{"compound": "tetragonal Sc₂Rh₄Cu₂B", "space_group": "No. 139", "method": "GGA-PBEsol", "unit cell volume [Å³]": 240.6, "number of formula units Z": 2}
{"compound": "monoclinic Zn₄TeSeCl₄", "space_group": "No. 12", "method": "rVV10", "unit cell volume (20 atoms) [Å³]": 465.5}
{"compound": "orthorhombic La₂Ni₈B₂H", "space_group": "No. 35", "method": "r²SCAN", "unit cell volume [Å³]": 314.6, "number of formula units Z": 2}
{"compound": "cubic Mg₆ZnSi", "space_group": "No. 200", "method": "LDA", "unit cell volume (Z = 1) [Å³]": 149.9}